crystal; space group; system; functional; result
Hf2RuPd; P4/mmm, #123; -; PET-OMat-S (machine-learned potential); minimum optical phonon frequency ω_min at the Γ point (imaginary modes negative) 79.67 1/cm
Mo2ZrN; Cmmm, #65; -; r2SCAN; minimum optical phonon frequency ω_min at the Γ point (imaginary modes negative) 128.7 1/cm
ZnCd4SSe4; Imm2; +3% shear strain between [100] and [010]; MACE-MPA-0 (machine-learned potential); minimum optical phonon frequency ω_min at the Γ point (imaginary modes negative) 32.70 1/cm
FeB; P-6m2, #187; biaxial ε∥ = +0.75%, (11-20) plane; PET-OMAD-S (machine-learned potential); minimum optical phonon frequency ω_min at the Γ point (imaginary modes negative) 539.9 1/cm
Pb4MgSe2Te3; I4mm, #107; -; PET-OMat-S (machine-learned potential); minimum optical phonon frequency ω_min at the Γ point (imaginary modes negative) -34.92 1/cm
K2LiSb; R3m, #160; -; PET-OMat-S (machine-learned potential); minimum optical phonon frequency ω_min at the Γ point (imaginary modes negative) 84.00 1/cm
ScZrMo4; F-43m, #216; -; HSE06; minimum optical phonon frequency ω_min at the Γ point (imaginary modes negative) 179.7 1/cm
Cu2HgZrSe2Te2; Fmm2, #42; -; PET-OMat-S (machine-learned potential); minimum optical phonon frequency ω_min at the Γ point (imaginary modes negative) 28.98 1/cm
In4S2Te3Se; P1, #1; -; PBEsol; minimum optical phonon frequency ω_min at the Γ point (imaginary modes negative) 30.62 1/cm
SrMgAu2In2; P-3m1, #164; -; PET-MAD-S 1.6 (machine-learned potential); minimum optical phonon frequency ω_min at the Γ point (imaginary modes negative) 44.32 1/cm
Al4PAs2Sb; R3m; -; r2SCAN; "minimum optical phonon frequency ω_min at the Γ point (imaginary modes negative) 52.74 1/cm; directionally averaged lattice thermal conductivity κL at 300 K 40.34 W/m-K; lattice thermal conductivity perpendicular to the c axis at 300 K 47.67 W/m-K; directionally averaged lattice thermal conductivity at 300 K without isotope scattering 40.92 W/m-K"
PdTe; R-3m; -; r2SCAN+rVV10; minimum optical phonon frequency ω_min at the Γ point (imaginary modes negative) 82.21 1/cm
Be2Si2Bi3Sb; C2; -; SevenNet-l3i5 (machine-learned potential); minimum optical phonon frequency ω_min at the Γ point (imaginary modes negative) 57.26 1/cm
ScPtGa; P63/mmc, #194; lattice parameters set to TiPtGa values; MACE-MPA-0 (machine-learned potential); minimum optical phonon frequency ω_min at the Γ point (imaginary modes negative) 77.00 1/cm
BiSb3O8; C2, #5; +3% (001) biaxial strain, out-of-plane dimension fixed; PBEsol; "minimum optical phonon frequency ω_min at the Γ point (imaginary modes negative) 45.35 1/cm; average high-frequency dielectric constant 5.606; polarization-averaged long-wavelength refractive index 2.368"
H2HgNCl; Pmma, #51; under uniaxial strain of -1% in the [010] direction; r2SCAN+D3(BJ); minimum optical phonon frequency ω_min at the Γ point (imaginary modes negative) 45.66 1/cm
LiAgGa2S4; I-42m; +1.2% biaxial strain in the (001) plane; HISS; minimum optical phonon frequency ω_min at the Γ point (imaginary modes negative) 67.47 1/cm
Pt2Ge; I4/mmm, #139; -; r2SCAN; minimum optical phonon frequency ω_min at the Γ point (imaginary modes negative) 107.9 1/cm
TiPdGe; P-6m2, #187; -; SevenNet-l3i5 (machine-learned potential); minimum optical phonon frequency ω_min at the Γ point (imaginary modes negative) 97.71 1/cm
ZnWO4; P2/c; -; r2SCAN; minimum optical phonon frequency ω_min at the Γ point (imaginary modes negative) 87.16 1/cm
Sr2Ag3; Immm, #71; -; PBEsol; "minimum optical phonon frequency ω_min at the Γ point (imaginary modes negative) 51.82 1/cm; electron-phonon coupling constant λ 0.249; electronic mean free path at T = 300 K 11.89 nm"
BaZrS3; C2/m, #12; -; PBEsol; minimum optical phonon frequency ω_min at the Γ point (imaginary modes negative) 22.28 1/cm
KRb3Cl4F4; Amm2; +1.8% shear strain between [001] and [100]; MACE-MPA-0 (machine-learned potential); minimum optical phonon frequency ω_min at the Γ point (imaginary modes negative) 51.79 1/cm
Au5Li; P4/mmm, #123; -; r2SCAN; minimum optical phonon frequency ω_min at the Γ point (imaginary modes negative) 33.03 1/cm